Simulation summary

YAB (YAl3(BO3)4) (space group #155); DFT-r2SCAN; max. longitudinal piezo coefficient e: 0.97 C m⁻²; highest longitudinal piezoelectric charge constant d: 5.7 pC/N; largest shear piezoelectric modulus d: 12.7 pC/N; magnitude of the hydrostatic piezoelectric coefficient dh: 0.0 pC/N; maximum g33 over all directions: 56.6 mV m/N; maximum k_t²: 2.5 %